First-principles data

Li3V(SO4)3 (P-1); r²SCAN; unit cell volume: 444.2 Å³; number of formula units Z: 2; volume per atom: 11.69 Å³
Cd2SiO4 (cadmium orthosilicate) (#121); r²SCAN; unit cell volume: 214.2 Å³; number of atoms in the cell: 14
FeOHCl (#14); r2SCAN+U+rVV10; unit cell volume: 220.5 Å³; number of formula units Z: 4
Ca3Ni2Ge4 (C2/m); r²SCAN; unit cell volume (18 atoms): 374.4 Å³
ZrSi2-type hafnium disilicide; r²SCAN; unit cell volume (12 atoms): 194.3 Å³; volume per atom: 16.19 Å³
Li4SnSiSb4 (Amm2); GGA-PBEsol; unit cell volume: 469.0 Å³; number of formula units Z: 2
V3O5F (#7); r2SCAN+U+rVV10; unit cell volume (18 atoms): 182.3 Å³
HgMg3O4 (#65); GGA-PBE; unit cell volume (16 atoms): 177.8 Å³
Ca4Ni11FeO16 (R-3m); r2SCAN+U; unit cell volume (hexagonal axes, 96 atoms): 976.3 Å³
IrTi11B24 (#166); r²SCAN; unit cell volume (hexagonal axes): 922.3 Å³; number of formula units Z: 3
Mg2CaLi2ON2 (#166); r2SCAN+rVV10; unit cell volume (hexagonal axes, 24 atoms): 269.3 Å³
NbWTe4 (P-6m2); vdW-DF-cx; unit cell volume: 151.9 Å³; number of formula units Z: 1; volume per atom: 25.31 Å³
Sc3Se3S (#214); r²SCAN; unit cell volume (Z = 8): 1233 Å³
In2Ga3As4Sb (R3m); SG4; unit cell volume (hexagonal axes): 778.1 Å³; number of formula units Z: 3; volume per atom: 25.94 Å³
CoTi3N (#63); r²SCAN; unit cell volume: 252.0 Å³; number of formula units Z: 4; volume per atom: 12.60 Å³
MnCoFe2Ni2 (P2/m); GGA-PBEsol; unit cell volume: 62.87 Å³; number of atoms in the cell: 6
Ni4MgCaO8 (#82); SevenNet-0 (machine-learned potential); unit cell volume (Z = 2): 307.5 Å³; volume per atom: 10.98 Å³
K3YAc2Se6 (C2/m); r2SCAN+rVV10; unit cell volume: 773.5 Å³; number of formula units Z: 2; volume per atom: 32.23 Å³
Ta16GeC8As7 (#187); r²SCAN; unit cell volume: 453.8 Å³; number of formula units Z: 1
TaTlSe3 (#20); r2SCAN+rVV10; unit cell volume: 532.0 Å³; number of atoms in the cell: 20
LaSrSbS (#160); r2SCAN+SOC; unit cell volume (hexagonal axes): 382.8 Å³; number of atoms in the cell: 12
Lu10Li10O19 (#5); r²SCAN; unit cell volume (Z = 2): 956.3 Å³; volume per atom: 12.26 Å³
SnNiLuLi (#216); GGA-PBEsol; unit cell volume: 259.5 Å³; number of atoms in the cell: 16; volume per atom: 16.22 Å³
IrRu3Sn6LaTe6 (#148); r²SCAN; unit cell volume (hexagonal axes): 2511 Å³; number of atoms in the cell: 102